{"compound": "Ta2PdS6", "space_group": "C2/m", "system": "F-for-S substitution (F(S)), Wyckoff site 4i, x = 0.34, y = 0, z = 0.46", "method": "r2SCAN+rVV10 with HSE06 band edges", "(+/0) donor level above the valence band [eV]": 0.29, "(+/0) donor level below the conduction band [eV]": 0.02}
{"compound": "BiIrF8", "space_group": "P21/m", "method": "r2SCAN+rVV10", "remark": "has imaginary modes; without LO-TO splitting", "highest phonon wavenumber at q = 0 (without LO–TO splitting) [cm^-1]": 687}
{"compound": "CaNdCo2", "space_group": "R3m", "method": "r2SCAN meta-GGA", "remark": "4f moments left out", "highest magnetic moment on any atom [Bohr magnetons]": 1.58, "saturation magnetization [T]": 0.00, "magnitude of the spin polarization at the Fermi level [%]": 0.00, "magnetic energy difference ΔE = E_other − EFM (lowest-energy other order) [meV per magnetic atom]": -37.3}
{"compound": "Hf6Pt7Al16", "space_group": "Fm-3m", "method": "r2SCAN meta-GGA", "CIELAB lightness L*": 73, "a* (CIELAB colour)": 2, "b* value": -7, "CIELAB chroma": 7}
{"compound": "Pb2MnTeO6", "space_group": "Fm-3m", "method": "r2SCAN+U", "me* (DOS) [mₑ]": 0.48, "conduction-band effective DOS at 300 K [per cm³]": 8.5e+18, "E(next same-spin CB) − E(lowest CB) [eV]": 0.18, "hole effective mass [mₑ]": 0.83, "valence-band density-of-states effective mass [mₑ]": 2.0, "effective DOS Nv (T = 300 K) [per cm³]": 7.3e+19}
{"compound": "zinc-blende MgSe", "space_group": "F-43m", "method": "HSE06 hybrid DFT", "V/N [Å³/atom]": 26}
{"compound": "SnP", "space_group": "Cmc2_1", "method": "HSE06+D3(BJ)", "calculated electronic band gap [eV]": 1.3}
{"compound": "Sb4Se3S3", "space_group": "P2_1/m", "system": "(0 0 1) surface plane, Se-terminated, with Sb and Se beneath, from the bulk band edges", "method": "r2SCAN+rVV10", "surface electron affinity χ [eV]": 4.2}